Computed values

Q: What does r2SCAN+rVV10 with HSE06 band edges give for a La atom occupying a Hg lattice site in cinnabar mercuric telluride (growth conditions most conducive to defect formation) (remark: further charges may be stable)?
A: The defect formation energy of the +1 charge state for EF at the valence band edge is 0.65 eV and the defect formation energy of the -1 charge state for EF at the valence band edge is 2.46 eV.

Task: estimate the r2SCAN with HSE06 band edges result for a Sn vacancy in pyrochlore lutetium stannate (growth conditions most conducive to defect formation).
Answer: defect formation energy of the -4 charge state for EF at the valence band edge 15.07 eV

Task: estimate the r2SCAN+rVV10 with HSE06 band edges result for an As atom occupying a S lattice site in Ta₂Sb₂S₇ in Imm2 (Wyckoff position 4d (0, 0.31, 0.18), growth conditions most favorable for the defect).
Answer: defect formation energy of the 0 charge state for EF at the valence band edge 0.53 eV and defect formation energy of the -1 charge state for EF at the valence band edge 0.61 eV

Task: estimate the r2SCAN with HSE06 band edges result for Sn on Ga's site in Ba4Ga2O7 in P21/c (site 4e at 0.07 0.07 0.2, in the growth that favours it most) (remark: further charges may be stable).
Answer: defect formation energy of the +1 charge state for EF at the valence band edge -1.81 eV and defect formation energy of the -1 charge state for EF at the valence band edge 4.66 eV

Q: What does r2SCAN+rVV10 with HSE06 band edges give for a N atom occupying a Se lattice site in Al₂Mg₂Se₅ in P-3m1 (defect at 2d (1/3, 2/3, 0.4), optimal synthesis conditions for its formation) (remark: further charges may be stable)?
A: The defect formation energy of the -1 charge state for EF at the valence band edge is 2.42 eV.

Task: estimate the r2SCAN with HSE06 band edges result for a Sr-on-Ca antisite defect in WCaSr₂O₆ in I4/m (growth conditions most conducive to defect formation) (remark: The perfect crystal gains by a distortion that a defect or a carrier set off in another calculation, so it is probably unstable at 0 K, and these numbers are for the undistorted form).
Answer: defect formation energy of the +1 charge state for EF at the valence band edge -0.92 eV and defect formation energy of the 0 charge state for EF at the valence band edge 0.34 eV

Q: What does r2SCAN with HSE06 band edges give for an O atom occupying a N lattice site in Mg₂GeSiN₄ in Pmn2₁ (Wyckoff 2a (0, 0.64, 0.65), at the chemical potential limit that most favors the defect)?
A: The defect formation energy of the -1 charge state for EF at the valence band edge is 5.88 eV.

Task: estimate the r2SCAN with HSE06 band edges result for a H interstitial in Y₂Mo₃O₁₂ (yttrium molybdate) in Pba2 (growth conditions most conducive to defect formation).
Answer: defect formation energy of the +1 charge state for EF at the valence band edge -2.40 eV, defect formation energy of the 0 charge state for EF at the valence band edge 1.74 eV and defect formation energy of the -1 charge state for EF at the valence band edge 6.17 eV

Q: What does r2SCAN+rVV10 with HSE06 band edges give for a La atom occupying a Ca lattice site in Ca₃AsCl₃ in Pm-3m (growth conditions most conducive to defect formation) (remark: further charges may be stable)?
A: The defect formation energy of the +1 charge state for EF at the valence band edge is -1.05 eV, the defect formation energy of the -1 charge state for EF at the valence band edge is 3.71 eV and the defect formation energy of the -2 charge state for EF at the valence band edge is 7.08 eV.

Q: What does r2SCAN with HSE06 band edges give for a Si atom occupying a B lattice site in Al₂SnB₂O₆F₂ in I4₁/amd (growth conditions most conducive to defect formation)?
A: The defect formation energy of the +1 charge state for EF at the valence band edge is 0.66 eV, the defect formation energy of the 0 charge state for EF at the valence band edge is 3.00 eV and the defect formation energy of the -1 charge state for EF at the valence band edge is 6.16 eV.

Task: estimate the r2SCAN with HSE06 band edges result for the S self-interstitial in Ca₃SeS₂ in P-3m1 (growth conditions most conducive to defect formation) (remark: further charges may be stable).
Answer: defect formation energy of the +2 charge state for EF at the valence band edge 1.60 eV, defect formation energy of the +1 charge state for EF at the valence band edge 1.78 eV, defect formation energy of the 0 charge state for EF at the valence band edge 1.94 eV and defect formation energy of the -2 charge state for EF at the valence band edge 8.03 eV

Q: What does r2SCAN+rVV10 with HSE06 band edges give for a Li-on-In antisite defect in InLiK₂As₂ in Cmce (growth conditions most conducive to defect formation) (remark: further charges may be stable)?
A: The defect formation energy of the -1 charge state for EF at the valence band edge is 1.23 eV and the defect formation energy of the -2 charge state for EF at the valence band edge is 1.76 eV.

Q: What does r2SCAN+rVV10 with HSE06 band edges give for Fe on Ge's site in Cs2RbGe2Br7 in C2/m (in equilibrium with the phases into which the crystal would decompose)?
A: The defect formation energy of the +1 charge state for EF at the valence band edge is 0.44 eV, the defect formation energy of the 0 charge state for EF at the valence band edge is 0.14 eV, the defect formation energy of the -1 charge state for EF at the valence band edge is 1.94 eV and the defect formation energy of the -2 charge state for EF at the valence band edge is 4.34 eV.

Q: What does r2SCAN with HSE06 band edges give for As vacancy in Ca3Al2As4 in C2/c (site 8f at 0.15 0.09 0.94, in the growth that favours it most) (remark: further charges may be stable)?
A: The defect formation energy of the -3 charge state for EF at the valence band edge is 6.52 eV.

Q: What does r2SCAN with HSE06 band edges give for La on Sr's site in Sr3GeO5 in P4/ncc (site 4c at 0.25 0.25 0.01, in the growth that favours it most)?
A: The defect formation energy of the +1 charge state for EF at the valence band edge is -2.53 eV and the defect formation energy of the -1 charge state for EF at the valence band edge is 5.55 eV.

Q: What does r2SCAN+rVV10 with HSE06 band edges give for a Te atom occupying an As lattice site in orthorhombic silicon diarsenide in Pbam (Wyckoff position 4h (0.1, 0.61, 0.5), at the chemical potential limit most favourable to the defect) (remark: further charges may be stable)?
A: The defect formation energy of the +1 charge state for EF at the valence band edge is -0.07 eV, the defect formation energy of the 0 charge state for EF at the valence band edge is 0.95 eV and the defect formation energy of the -1 charge state for EF at the valence band edge is 2.71 eV.

Task: estimate the r2SCAN with HSE06 band edges result for Mg on Ga's site in Y3Ga5O12 in Ia-3d (site 16a at 0 0 0, in the growth that favours it most) (remark: further charges may be stable).
Answer: defect formation energy of the +1 charge state for EF at the valence band edge 2.15 eV, defect formation energy of the 0 charge state for EF at the valence band edge 1.58 eV and defect formation energy of the -1 charge state for EF at the valence band edge 2.69 eV

Q: What does r2SCAN with HSE06 band edges give for Cl on O's site in bridgmanite (MgSiO3) in Pnma (site 4c at 0.47 0.25 0.6, in the growth that favours it most)?
A: The defect formation energy of the +1 charge state for EF at the valence band edge is 0.09 eV.

Q: What does r2SCAN with HSE06 band edges give for an O atom occupying a F lattice site in ThRb₂F₆ in P-62m (Wyckoff position 3f (0.22, 0, 0), growth conditions most favorable for the defect)?
A: The defect formation energy of the 0 charge state for EF at the valence band edge is 1.65 eV and the defect formation energy of the -1 charge state for EF at the valence band edge is 5.56 eV.

Q: What does r2SCAN+rVV10 with HSE06 band edges give for a Mg atom occupying an Al lattice site in Al₄Sb₃As in P-43m (growth conditions most conducive to defect formation)?
A: The defect formation energy of the -1 charge state for EF at the valence band edge is 1.12 eV.

Q: What does r2SCAN with HSE06 band edges give for a S-on-Cd antisite defect in ZnCd₃S₄ in P-43m (growth conditions most conducive to defect formation) (remark: further charges may be stable)?
A: The defect formation energy of the +3 charge state for EF at the valence band edge is 1.30 eV, the defect formation energy of the +2 charge state for EF at the valence band edge is 1.09 eV, the defect formation energy of the +1 charge state for EF at the valence band edge is 1.25 eV, the defect formation energy of the 0 charge state for EF at the valence band edge is 2.04 eV, the defect formation energy of the -1 charge state for EF at the valence band edge is 3.88 eV and the defect formation energy of the -2 charge state for EF at the valence band edge is 5.71 eV.

Q: What does r2SCAN with HSE06 band edges give for a Ho atom occupying a Zn lattice site in ordered inverse spinel zinc orthostannate in P4₁22 (growth environment most conducive to this defect, lattice site 4c (0.25, 0.25, 0.38))?
A: The defect formation energy of the +1 charge state for EF at the valence band edge is -1.82 eV and the defect formation energy of the 0 charge state for EF at the valence band edge is 1.41 eV.

Task: estimate the r2SCAN with HSE06 band edges result for a Si atom occupying a Ga lattice site in GaZn₂AgSe₄ in I-42m (growth conditions most conducive to defect formation).
Answer: defect formation energy of the +1 charge state for EF at the valence band edge -0.59 eV, defect formation energy of the 0 charge state for EF at the valence band edge 1.23 eV and defect formation energy of the -1 charge state for EF at the valence band edge 3.67 eV

Q: What does r2SCAN with HSE06 band edges give for a Ga-on-S antisite defect in chalcopyrite AGS in I-42d (growth conditions most conducive to defect formation) (remark: further charges may be stable)?
A: The defect formation energy of the +3 charge state for EF at the valence band edge is 0.98 eV, the defect formation energy of the +2 charge state for EF at the valence band edge is 1.24 eV, the defect formation energy of the +1 charge state for EF at the valence band edge is 1.40 eV, the defect formation energy of the 0 charge state for EF at the valence band edge is 2.64 eV, the defect formation energy of the -1 charge state for EF at the valence band edge is 4.39 eV and the defect formation energy of the -2 charge state for EF at the valence band edge is 7.26 eV.

Q: What does r2SCAN with HSE06 band edges give for a Eu atom occupying a La lattice site in Cu₂BiLaO₂Se₂ in P4mm (growth conditions most conducive to defect formation)?
A: The defect formation energy of the -1 charge state for EF at the valence band edge is 0.60 eV and the defect formation energy of the -2 charge state for EF at the valence band edge is 2.33 eV.

Q: What does r2SCAN with HSE06 band edges give for the O self-interstitial in K₂TiO₃ (potassium metatitanate) in Cmcm (growth conditions most conducive to defect formation) (remark: further charges may be stable)?
A: The defect formation energy of the 0 charge state for EF at the valence band edge is 1.46 eV, the defect formation energy of the -1 charge state for EF at the valence band edge is 4.44 eV and the defect formation energy of the -2 charge state for EF at the valence band edge is 7.55 eV.

Q: What does r2SCAN with HSE06 band edges give for interstitial Sc in Sc2WO6 in P42/mnm (in the growth that favours it most) (remark: further charges may be stable)?
A: The defect formation energy of the +3 charge state for EF at the valence band edge is -5.46 eV, the defect formation energy of the +2 charge state for EF at the valence band edge is -2.51 eV and the defect formation energy of the +1 charge state for EF at the valence band edge is 0.93 eV.

Q: What does r2SCAN+rVV10 with HSE06 band edges give for a Sr atom occupying an Ag lattice site in AgAuCl₄ (silver tetrachloroaurate) in C2/c (equilibrated with the crystal's decomposition phases) (remark: further charges may be stable)?
A: The defect formation energy of the +1 charge state for EF at the valence band edge is -0.25 eV.

Task: estimate the r2SCAN+rVV10 with HSE06 band edges result for a N atom occupying a Se lattice site in As₂Se₃ (arsenic(III) selenide) in Pnma (growth environment most conducive to this defect, lattice site 4c (0.21, 0.25, 0.31)) (remark: further charges may be stable; The perfect crystal gains by a distortion that a defect or a carrier set off in another calculation, so it is probably unstable at 0 K, and these numbers are for the undistorted form).
Answer: defect formation energy of the +1 charge state for EF at the valence band edge 2.87 eV and defect formation energy of the -1 charge state for EF at the valence band edge 3.02 eV

Task: estimate the r2SCAN+rVV10 with HSE06 band edges result for As on In's site in In2AsP in P-4m2 (in the growth that favours it most) (remark: further charges may be stable).
Answer: defect formation energy of the +2 charge state for EF at the valence band edge 0.54 eV, defect formation energy of the +1 charge state for EF at the valence band edge 0.86 eV and defect formation energy of the 0 charge state for EF at the valence band edge 1.53 eV

Task: estimate the r2SCAN with HSE06 band edges result for a S vacancy in beta-indium sulphide (Wyckoff position 16h (0, 0.01, 0.75), at the chemical potential limit most favourable to the defect).
Answer: defect formation energy of the +2 charge state for EF at the valence band edge -2.00 eV and defect formation energy of the 0 charge state for EF at the valence band edge 1.02 eV

Q: What does r2SCAN with HSE06 band edges give for a Ti atom occupying a Ta lattice site in TaAlCaO₅ in C2/c (growth conditions most conducive to defect formation)?
A: The defect formation energy of the 0 charge state for EF at the valence band edge is 1.97 eV, the defect formation energy of the -1 charge state for EF at the valence band edge is 3.09 eV and the defect formation energy of the -2 charge state for EF at the valence band edge is 8.29 eV.